According to r²SCAN, spinel CdIn$_{2}$O$_{4}$ (at 600 K) has a cubic anharmonic force as a percentage of the harmonic force at classical thermal displacements of 25, a 100 × τ$_{4ph}$⁻¹/τ$_{total}$⁻¹ for heat-carrying modes of 10 and an off-diagonal contribution to lattice thermal conductivity in percent of 7.